Formula  Space group  Theory  Result
monoclinic C4H16Fe3N4Se4  C2/c  r2SCAN+rVV10  largest spin moment within a sphere 3.37 μB; best other order less best altermagnet -16 meV per magnetic atom
cubic AmSb (americium antimonide)  Fm-3m  r2SCAN+rVV10  largest spin moment within a sphere 6.37 μB